formula, space group, method, result
SrAgSb2, Pnma, r²SCAN+rVV10, interband ε2 (0.5 eV) 53; interband ε2 (0.75 eV) 29; interband ε2 (1 eV) 18; interband ε2 (1.25 eV) 14; interband ε2 (1.5 eV) 11; interband ε2 (2 eV) 11
orthorhombic NiTiHf, Cmcm, r²SCAN, interband ε2 (3 eV) 14; interband ε2 (5 eV) 11
orthorhombic Pd2Rh3Ta3, Pmmm, r²SCAN, interband ε2 (0.5 eV) 74; interband ε2 (0.75 eV) 48; interband ε2 (1 eV) 35; interband ε2 (1.25 eV) 39; interband ε2 (1.5 eV) 41; interband ε2 (2 eV) 33
orthorhombic Au3PdLa4, Pmm2, r²SCAN, interband ε2 (3 eV) 7.5; interband ε2 (5 eV) 5.9
orthorhombic Ir2RuW, Ama2, r²SCAN, interband ε2 (3 eV) 39; interband ε2 (5 eV) 14
hexagonal Co3YGe2, P6/mmm, r²SCAN, interband ε2 (3 eV) 11; interband ε2 (5 eV) 8.3
trigonal PbCd2As2, P-3m1, r²SCAN+rVV10, interband ε2 (3 eV) 24; interband ε2 (5 eV) 5.7
rhombohedral UAs, R-3m, r²SCAN, interband ε2 (3 eV) 9.3; interband ε2 (5 eV) 9.2
hexagonal AgPt6KB2, P6/mmm, r²SCAN, interband ε2 (0.5 eV) 31; interband ε2 (0.75 eV) 19; interband ε2 (1 eV) 22; interband ε2 (1.25 eV) 35; interband ε2 (1.5 eV) 43; interband ε2 (2 eV) 15
monoclinic Zr5GaS8, C2/m, r²SCAN, interband ε2 (3 eV) 6.2; interband ε2 (5 eV) 6.6
hexagonal AlGaMn4C2, P-6m2, r²SCAN, interband ε2 (3 eV) 16; interband ε2 (5 eV) 14
tetragonal AlTa5B2, I4/mcm, r²SCAN, interband ε2 (3 eV) 14; interband ε2 (5 eV) 11
orthorhombic CuLa2N, Cmcm, r²SCAN, interband ε2 (0.5 eV) 34; interband ε2 (0.75 eV) 17; interband ε2 (1 eV) 14; interband ε2 (1.25 eV) 13; interband ε2 (1.5 eV) 12; interband ε2 (2 eV) 10
SrPdO(PO4), C2/c, r²SCAN, interband ε2 (0.5 eV) 5.9; interband ε2 (0.75 eV) 4.3; interband ε2 (1 eV) 1.8; interband ε2 (1.25 eV) 0.77; interband ε2 (1.5 eV) 1.1; interband ε2 (2 eV) 0.59
tetragonal Ni2La5As, I4/mcm, r²SCAN, interband ε2 (0.5 eV) 91; interband ε2 (0.75 eV) 68; interband ε2 (1 eV) 46; interband ε2 (1.25 eV) 31; interband ε2 (1.5 eV) 18; interband ε2 (2 eV) 17
LaScZn17, R3m, r²SCAN, interband ε2 (3 eV) 18; interband ε2 (5 eV) 5.5
hexagonal Ti5Ge3, P63/mcm, r²SCAN, interband ε2 (3 eV) 9.9; interband ε2 (5 eV) 9.7
monoclinic Mo5W2, C2/m, r²SCAN, interband ε2 (3 eV) 24; interband ε2 (5 eV) 26
orthorhombic SnPtMgCa, Cmc21, r²SCAN, interband ε2 (0.5 eV) 27; interband ε2 (0.75 eV) 28; interband ε2 (1 eV) 28; interband ε2 (1.25 eV) 28; interband ε2 (1.5 eV) 19; interband ε2 (2 eV) 13
AgGe2Te4, P-42m, r²SCAN+rVV10, interband ε2 (3 eV) 8.8; interband ε2 (5 eV) 8.3
tetragonal Zn4Au4Mg5, I4/m, r²SCAN, interband ε2 (3 eV) 6.3; interband ε2 (5 eV) 2.3
tetragonal Zn4CuPt3La2, P-4m2, r²SCAN, interband ε2 (3 eV) 11; interband ε2 (5 eV) 5.3
tetragonal Mg2CaSr2, P4/mbm, r²SCAN, interband ε2 (0.5 eV) 79; interband ε2 (0.75 eV) 32; interband ε2 (1 eV) 21; interband ε2 (1.25 eV) 11; interband ε2 (1.5 eV) 6.7; interband ε2 (2 eV) 3.0
Y4PtZn3, P4/mmm, r²SCAN, interband ε2 (3 eV) 11; interband ε2 (5 eV) 6.9
tetragonal Sn2AuAgBa, I-4m2, r²SCAN, interband ε2 (3 eV) 13; interband ε2 (5 eV) 6.2
rhombohedral MgSr2SbO6, R-3, r²SCAN, interband ε2 (0.5 eV) 8.5; interband ε2 (0.75 eV) 4.0; interband ε2 (1 eV) 2.0; interband ε2 (1.25 eV) 1.5; interband ε2 (1.5 eV) 1.2; interband ε2 (2 eV) 0.16
monoclinic TaZr2MgN4, P2/m, r²SCAN, interband ε2 (0.5 eV) 23; interband ε2 (0.75 eV) 20; interband ε2 (1 eV) 14; interband ε2 (1.25 eV) 11; interband ε2 (1.5 eV) 12; interband ε2 (2 eV) 4.4
VW5Mo4, P4/mmm, r²SCAN, interband ε2 (3 eV) 24; interband ε2 (5 eV) 24
CuAsF6, Fm-3m, r²SCAN, interband ε2 (3 eV) 0.11; interband ε2 (5 eV) 0.32
orthorhombic ZnAu2La, Pnma, r²SCAN, interband ε2 (3 eV) 8.8; interband ε2 (5 eV) 8.3
triclinic Mo6Nb2Ti, P-1, r²SCAN, interband ε2 (0.5 eV) 87; interband ε2 (0.75 eV) 59; interband ε2 (1 eV) 50; interband ε2 (1.25 eV) 41; interband ε2 (1.5 eV) 34; interband ε2 (2 eV) 27
LuRu3B2, P6/mmm, r²SCAN, interband ε2 (0.5 eV) 55; interband ε2 (0.75 eV) 40; interband ε2 (1 eV) 51; interband ε2 (1.25 eV) 46; interband ε2 (1.5 eV) 22; interband ε2 (2 eV) 16